Simulation summary

With PBEsol, we obtain for Sc3Pt2 (P-3m1, No. 164) an elastic stiffness c33 of 183.3 GPa, an elastic stiffness c44 of 55.93 GPa, a Voigt-Reuss-Hill Poisson ratio ν_VRH of 0.323, a longitudinal acoustic velocity (polycrystalline average) of 4.551 km s⁻¹, a transverse acoustic velocity v_T in polycrystalline form of 2.329 km s⁻¹ and a Debye temperature (elastic) of 287.0 K.
With r2SCAN+rVV10, we obtain for the (10-2) surface plane of PdN6O14 (P2_1/c, No. 14) (remark: perhaps lowered by a distortion) a surface energy per unit area of 0.19 J/m2.
Calculations on Co3GaVSe8 (R3m, No. 160) with PET-OMat-S (machine-learned potential) yield a minimum optical phonon frequency ω_min at the Γ point (imaginary modes negative) of 90.37 cm-1.
With PBEsol+DMFT, we obtain for MnH2 (I4/mmm, No. 139) (at a pressure of 15 GPa) (remark: not the ground state) a maximum PM-phase persistent d-shell moment of 0.996 μB, a maximum equal-time d-shell moment of 2.102 μB and a quasiparticle mass enhancement of 2.257.
Calculations on ordered ZrPtSe3.5Te0.5 (P3m1, No. 156) ([1-100] axis strained uniaxially by +1%) with r2SCAN+D3(BJ) yield a minimum optical phonon frequency ω_min at the Γ point (imaginary modes negative) of 19.19 cm-1.
Calculations on LiAlAs2O7 (C2, No. 5) with r2SCAN (remark: signs depend on the cell's orientation) yield a linear electro-optic coefficient r61 of -2.85 pm/V, a linear electro-optic coefficient r63 of 2.50 pm/V, a linear electro-optic coefficient r32 of -0.95 pm/V, a linear electro-optic coefficient r41 of 0.93 pm/V, a linear electro-optic coefficient r12 of -0.61 pm/V and a linear electro-optic coefficient r43 of -0.25 pm/V.
Calculations on electrons in Cs2Pt (P63/mmc) with HSE06 with spin–orbit coupling yield a Seebeck coefficient (1e+18 cm⁻³ doping, 300 K) of -666 uV/K, a Seebeck coefficient (1e+19 cm⁻³ doping, 300 K) of -468 uV/K, a Seebeck coefficient (1e+20 cm⁻³ doping, 300 K) of -270 uV/K and a Seebeck coefficient (1e+21 cm⁻³ doping, 300 K) of -90 uV/K.
Calculations on Cs4InAsCl12 (P4/mmm, No. 123) with r2SCAN+rVV10 yield an occupied As 4s band centre relative to the VBM of -10.23 eV, an arsenic 4p occupation number per atom of 2.5, a chlorine 3p occupation number per atom of 5.5 and an occupied Cl 3p band centre relative to the VBM of -1.60 eV.